Calculated properties

With DFT (r2SCAN), we obtain for InMo2O7F (P2/c) a formation energy of -2.2 eV/atom.
With r2SCAN + SOC, we obtain for rhombohedral Bi2AlCrO6 (R3) an orbital moments (spins along c, Cr) of -0.028 μB and an orbital moments (spins along a, Cr) of -0.029 μB.
Calculations on cubic ordered Cd0.5Zn0.5 (Pm-3m) with vdW-DF-cx (remark: doubtful: the cell is unstable against strain in DFT) yield an elastic constant C11 of 66.29 GPa, an elastic constant C12 of 90.75 GPa and an elastic constant C44 of 2.23 GPa.
With DFT (r2SCAN), we obtain for rhombohedral Pb6AmF15 (R3m) a formation energy of -2.8 eV/atom.
With r2SCAN+rVV10, we obtain for BiInSe2 (C2/m) a states at the Fermi level per eV per atom of its element (Bi 6s) of 0.00, a states at the Fermi level per eV per atom of its element (Bi 6p) of 0.055, a states at the Fermi level per eV per atom of its element (In 5s) of 0.003, a states at the Fermi level per eV per atom of its element (In 5p) of 0.00 and a states at the Fermi level per eV per atom of its element (Se 4p) of 0.012.
With DFT-PBEsol, we obtain for monoclinic Li4Sr3SnPbN6 (Cm) (keeping the Li4Sr3SnGeN6 lattice) (remark: doubtful) a mean electronic relative permittivity of 6.639 and a long-wavelength refractive index (mean over directions) of 2.577.
Calculations on monoclinic CsTi3O6 (C2/m) with DFT (r2SCAN) yield a bulk modulus of 77 GPa.
Measurements on Ag (cubic, Fm-3m) find a linear thermal expansion coefficient of 20 10⁻⁶/K (298 K). With DFT (r2SCAN), we obtain for 2H-elemental silver a mean linear thermal expansion (100 K) of 17.0 ppm/K, a mean linear thermal expansion (200 K) of 19.7 ppm/K, a mean linear thermal expansion (300 K) of 20.0 ppm/K, a mean linear thermal expansion (400 K) of 20.0 ppm/K, a mean linear thermal expansion (500 K) of 21.0 ppm/K and a mean linear thermal expansion (700 K) of 21.0 ppm/K.
Calculations on tetragonal Cd3SnTe4 (I-42m) with MGGAC yield a hole mass (harmonic mean over directions) of 0.663 m_e.
Calculations on a P63/mmc Co(0001)/Fd-3m ScNi2(111) junction with r2SCAN+rVV10 yield a work of separation of 4.43 J/m², a shortest distance across of 2.43 Å and a contact potential of 0.43 eV.
With DFT (r2SCAN), we obtain for SrCu2TiS4 (I222) a quadrupole coupling size (Cu) of 42.4 MHz, a highest NQR line (Cu) of 21.2 MHz, a field gradient Vzz (Ti) of 1.57 ×10²¹ V/m², a field gradient's asymmetry (Ti) of 0.12, a quadrupole coupling size (Ti) of 9.39 MHz and a highest NQR line (Ti) of 2.01 MHz.
With r2SCAN+rVV10, we obtain for Al(001) on top of Ta2C(01−11) (anti-CdI2 structure) (remark: this method failed its lab check) a work of separation of 3.05 J/m², a work of adhesion (at most twice the metal's surface energy) of 2.39 J/m² and a contact angle of 0 degrees.
Calculations on monoclinic KSmPdO3 (C2/m) with GW (G0W0 from r2SCAN) (remark: 4f levels left out) yield a calculated least direct gap of 2.84 eV, a quasiparticle weight at valence top of 0.73 and a quasiparticle weight at conduction bottom of 0.75.
With DFT (r2SCAN), we obtain for YRh2Al5 (Immm) a resistivity times mean free path along worst axis of 18.5 ×10⁻¹⁶ Ω m².
With r2SCAN+rVV10, we obtain for h-boron nitride a vibrational free energy (50 K) of 156 meV/atom, a vibrational free energy (100 K) of 156 meV/atom, a vibrational free energy (200 K) of 153 meV/atom, a vibrational free energy (298 K) of 148 meV/atom, a vibrational free energy (600 K) of 110 meV/atom and a vibrational free energy (1000 K) of 19 meV/atom.
Calculations on electrons in TeO2 (Fdd2) with r2SCAN + SOC yield a Seebeck coefficient at 300 K (doping 1e+18 per cm³) of -450 μV/K, a Seebeck coefficient at 300 K (doping 1e+19 per cm³) of -257 μV/K, a Seebeck coefficient at 300 K (doping 1e+20 per cm³) of -99 μV/K and a Seebeck coefficient at 300 K (doping 1e+21 per cm³) of -56 μV/K.